{"formula": "ZrPd6Cu", "sg": "P4/mmm", "xc": "r2SCAN meta-GGA", "L*": 80, "CIELAB a*": 0.00, "CIELAB b* (+ yellow, − blue)": -4, "chroma in the CIE L*a*b* colour space": 4}
{"formula": "Ca2ScRh7P3", "sg": "I-4m2", "xc": "r2SCAN meta-GGA", "L*": 79, "CIELAB a*": 3, "CIELAB b* (+ yellow, − blue)": 4, "chroma in the CIE L*a*b* colour space": 5}
{"formula": "Ba2CaPt4Ga3", "sg": "P-4m2", "xc": "r2SCAN meta-GGA", "L*": 75, "CIELAB a*": 2, "CIELAB b* (+ yellow, − blue)": 12, "chroma in the CIE L*a*b* colour space": 12}
{"formula": "Ca2Ni4Ge3P", "sg": "P-4m2", "xc": "r2SCAN meta-GGA", "L*": 77, "CIELAB a*": 0.00, "CIELAB b* (+ yellow, − blue)": 12, "chroma in the CIE L*a*b* colour space": 12}
{"formula": "ZrSiTe", "sg": "P4/nmm", "xc": "r²SCAN+rVV10", "L*": 69, "CIELAB a*": -2, "CIELAB b* (+ yellow, − blue)": -3, "chroma in the CIE L*a*b* colour space": 3}
{"formula": "MoNi2Pd5", "sg": "Pbam", "xc": "r2SCAN meta-GGA", "L*": 88, "CIELAB a*": -1, "CIELAB b* (+ yellow, − blue)": 3, "chroma in the CIE L*a*b* colour space": 3}
{"formula": "LaMg6Zn6", "sg": "Immm", "xc": "r2SCAN meta-GGA", "L*": 90, "CIELAB a*": -1, "CIELAB b* (+ yellow, − blue)": 4, "chroma in the CIE L*a*b* colour space": 4}
{"formula": "Ca3Ga9Al2", "sg": "Immm", "xc": "r2SCAN meta-GGA", "L*": 85, "CIELAB a*": 0.00, "CIELAB b* (+ yellow, − blue)": -1, "chroma in the CIE L*a*b* colour space": 1}